Computed values

| formula | symmetry | theory | E_hull [meV/atom] | cohesion energy [eV per atom] | DOS at the Fermi level [per eV per atom] | bare Sommerfeld coefficient [mJ/(mol K²)] | density [g/cm^3] | formation energy with SOC [eV per atom] |
|---|---|---|---|---|---|---|---|---|
| tetragonal Ti2Mn2RhIrAl2 | P-4m2, #115 | r²SCAN | 25 | 5.15 | 0.26 | 4.88 | 8.33 | -0.703 |